alpha-Ga₄GeO₈, temperature: 300, grain: 20 by Boltzmann equation in PET-MAD, on a structure that the potential relaxed and DFT didn't => mean phonon thermal conductivity κph at 300 K and 20 nm grain size from the Boltzmann transport equation with a machine-learned interatomic potential 5.45 W/mK
MgSe [No. 225], temperature: 300, grain: 20 by Boltzmann equation in PET-MAD, on a structure that the potential relaxed and DFT didn't => mean phonon thermal conductivity κph at 300 K and 20 nm grain size from the Boltzmann transport equation with a machine-learned interatomic potential 3.42 W/mK